Calculated properties

* AgSn2As3 (Cc), at 600 K: r²SCAN+rVV10 (remark: metallic, and in good metals electrons carry most of the heat; the lattice part leaves out scattering by electrons, so may be too high) κL 1.4 W/m·K, isotopically pure lattice thermal conductivity 1.5 W/m·K, κL at 100 nm grain size 0.99 W/m·K, thermal diffusivity due to phonons 0.97 mm²/s, CV/V 1.50 MJ/(m³ K), anharmonic phonon linewidth as a percentage of phonon frequency (weighted by heat capacity) 4.3